DFT results

r2SCAN gives Sr2PtAu in P21/m a λ_dip (reflectance) of 490 nm and a dip reflectivity R_dip of 36 %.

HSE06 predicts that LiV2F10·2H2O in P1 has a computed minimum direct band gap of 2.02 eV.

r2SCAN+rVV10 predicts that I4/mmm In(110) on P2/c NiWO4(010) (remark: this method failed a lab check: work of separation) has a work of separation (WoS) of 0.774 J m⁻².

HSE06 predicts that the H_i defect in In2Ti2O7 in C2/m has an ε(+/0) − Ev of 4.26 eV, a donor ionization energy (+/0) of 0.61 eV, an acceptor ionization energy (0/−) of 4.58 eV and an Ec − ε(0/−) of 0.28 eV.

r2SCAN+rVV10 gives MgAl2Te2Se2 in P1 a computed dE_g^dir/d ln V of 2.11 eV and a bulk modulus B of 34.6 GPa.

r2SCAN gives Sr5Cd4In in P4/mmm an ε1 at 633 nm of -6.1 and an absorptive part ε2 of the complex permittivity for 633 nm light of 13.

r2SCAN+rVV10 gives Rb6MnS4 in P63mc an occupation n_4p per Rb atom of 6.0, a normalized first moment of the occupied Rb 4p projected density of states about the VBM of -11.24 eV, an occupation n_3d per Mn atom of 5.4, a normalized first moment of the occupied Mn 3d projected density of states about the VBM of -2.07 eV, an occupation n_3p per S atom of 5.4 and a normalized first moment of the occupied S 3p projected density of states about the VBM of -1.41 eV.

r2SCAN gives HfMoN2 in Pnma a G-modulus of 174 GPa, a Young's modulus of 439 GPa, a Poisson ratio of 0.26, a density of 11.6 g/cm^3, a bulk modulus B of 306 GPa and a universal elastic anisotropy index of 0.11.

r2SCAN+rVV10 predicts that P4/mmm TiAl(101) grown on C2/c Nb2O5(100) (remark: this method failed a lab check: work of separation) has a work of separation (WoS) of 3.51 J m⁻².

r2SCAN gives RuSbTe in Pmn21 an interband ε2 at 0.5 eV of 3.5, an interband ε2 at 0.75 eV of 3.7, an interband ε2 at 1 eV of 6.8, an interband ε2 at 1.25 eV of 8.2, an interband ε2 at 1.5 eV of 9.7 and an interband ε2 at 2 eV of 11.

r2SCAN gives zinc diselenite (ZnSe2O5) in Pbcn a bulk/shear modulus ratio of 2.25, a longitudinal sound velocity vL of 4.87 km/s, a shear wave velocity of 2.57 km/s, a Debye velocity of 2.87 km/s, a Debye temperature (ΘD) of 360 K and a κph,min of 0.99 W/m·K.

r2SCAN predicts that Mg2ZrIr2 in Cmmm (remark: elastically unstable) has a second-order elastic constant C11 of 203 GPa, a second-order elastic constant C12 of 48.7 GPa, a second-order elastic constant C13 of 32.9 GPa, a second-order elastic constant C22 of 102 GPa, a second-order elastic constant C23 of 35.6 GPa and a second-order elastic constant C33 of 185 GPa.

r2SCAN predicts that the rutile stannic oxide (310) surface has a surface energy per unit area of 1.64 J m⁻².

HSE06 gives S substituting for O in AgAlO2 in P63/mmc (1 in 16) (remark: doubtful: it includes the strain energy of another functional's geometry) an energy of substitution of 3.85 eV.

HSE06 with spin–orbit coupling gives C12H2AgBr2N4 in P-1 a Seebeck coefficient along the maximum-conductivity direction at zero doping and T = 300 K of -27 μV/K, a Seebeck coefficient along the maximum-conductivity direction at zero doping and T = 600 K of 55 μV/K, a Seebeck coefficient along the maximum-conductivity direction at zero doping and T = 900 K of 64 μV/K, an undoped Seebeck coefficient along the second-best conducting direction at 300 K of -107 μV/K, an undoped Seebeck coefficient along the second-best conducting direction at 600 K of -14 μV/K and an undoped Seebeck coefficient along the second-best conducting direction at 900 K of 7 μV/K.

r2SCAN gives V2Rh5Ir in Amm2 a L* of 88, a color coordinate a* of -1, a CIELAB b* of 0.00 and a colour coordinate C* (CIELAB) of 1.

r2SCAN predicts that the 119Sn nuclear gamma resonance (NGR) spectrum of MgSn(BO3)2 in R-3 has an isomer shift (IS) at the Sn site relative to CaSnO3 or SnO2 of 0.02 mm/s, a Sn quadrupole splitting of 0.21 mm/s, an EFG tensor eigenvalue Vzz for Sn of -2.57 ×10²¹ V/m² and a Sn-site field-gradient asymmetry parameter of 0.00.

r2SCAN gives Mn2Ru in P63/mmc an EFG tensor eigenvalue Vzz for Ru of 1.92 ×10²¹ V/m², a Ru-site field-gradient asymmetry parameter of 0.27, a magnitude of e²qQ/h at the Ru site of 21.4 MHz and a maximum ruthenium nuclear quadrupole resonance (NQR) frequency of 6.32 MHz.

r2SCAN+rVV10 predicts that Tl5Te2At in I4/mcm has a formation energy per atom of -0.42 eV/atom.

r2SCAN gives Pb4FeSb6S14 in P21/c a largest sphere-integrated spin magnetic moment of 3.37 μB, an average spin splitting in the highest 1 eV of occupied states of 0.003 eV, an avg. spin splitting (CBM to CBM + 1 eV) of 0.014 eV and a min E(other magnetic orders) − min E(altermagnetic orders) of 0.2 meV per magnetic atom.

HSE06 predicts that BeGeN2 in P-4m2 (temperature: 300) has a component of the lattice thermal conductivity tensor along c at 300 K (DFT-HSE06, BTE) of 69.25 W/m·K.

r2SCAN+rVV10 gives CaH2Cl6 in C2/c a computed minimum direct band gap of 3.41 eV.

r2SCAN+U gives iron(III) metaphosphate (FeP3O9) in P212121 an E(VB) − E(VB−1) in the spin channel of the valence-band maximum of 0.00 eV.

r2SCAN gives AgInF4 in R-3m a V/N of 13.6 Å^3/atom.

r2SCAN predicts that Cu4Zn3Al in I4/mmm has a λ_dip (reflectance) of 600 nm and a dip reflectivity R_dip of 30 %.

r2SCAN with spin–orbit coupling gives holes in TmBi2O4Cl in P4/mmm a thermoelectric power at 300 K and a carrier density of 1e+18 cm⁻³ of 577 μV/K, a thermoelectric power at 300 K and a carrier density of 1e+19 cm⁻³ of 380 μV/K, a thermoelectric power at 300 K and a carrier density of 1e+20 cm⁻³ of 193 μV/K and a thermoelectric power at 300 K and a carrier density of 1e+21 cm⁻³ of 80 μV/K.

PBEsol gives the FeCoGa (100) surface in I4mm (4.3 Å film) a workfunction of 4.27 eV.

r2SCAN gives YOF in Pnma (at 600 K) a frequency at which the normalised accumulated lattice thermal conductivity for 100 nm crystallites reaches 50% of 115 cm^-1 and a frequency at which the normalised accumulated lattice thermal conductivity for 100 nm crystallites reaches 90% of 431 cm^-1.

PBEsol gives V4Ru4Ir5 in I4/m a V/N of 13.5 Å^3/atom.

r2SCAN+rVV10 predicts that BaSrZn3 in Cmcm has a R at λ = 450 nm of 57 %, a R at λ = 550 nm of 68 %, a R at λ = 633 nm of 71 % and a R at λ = 650 nm of 72 %.

r2SCAN+U predicts that manganese metastannate (MnSnO3) in C2/c has an occupation n_3d per Mn atom of 5.2, a normalized first moment of the occupied Mn 3d projected density of states about the VBM of -2.48 eV, an occupation n_5s per Sn atom of 0.7, a normalized first moment of the occupied Sn 5s projected density of states about the VBM of -7.37 eV, an occupation n_5p per Sn atom of 0.9 and a normalized first moment of the occupied Sn 5p projected density of states about the VBM of -4.87 eV.

r2SCAN predicts that HfNi4P2 in P42/mnm has a compression modulus of 216 GPa.